Simulation summary

With r²SCAN, we obtain for tetragonal K4RuO4 [I4/m] a Vzz at the K nucleus of 2.64 ×10²¹ V/m², a ηQ(K) of 0.18, a magnitude of CQ(K) of 3.84 MHz, a highest nuclear quadrupole resonance frequency of potassium of 1.93 MHz, a Vzz at the Ru nucleus of 0.72 ×10²¹ V/m² and a ηQ(Ru) of 0.00. With r²SCAN, we obtain for BaNbO2N [P4mm] a mean atomic volume of 15 Å³ per atom. With PET-MAD-S 1.6 (machine-learned potential), we obtain for monoclinic Ba2La2Cu2Se3S3 [Pm] (1/1 superlattice) a B0 of 46 GPa. Calculations on ScAgS2 [C2] with GGA-PBEsol yield a static k value of 22.